Computed values

Within r²SCAN, Zr4Ga3Si5 (Cm) is found to have a mean first-shell distance ⟨R⟩ for the Zr site of 2.911 Å.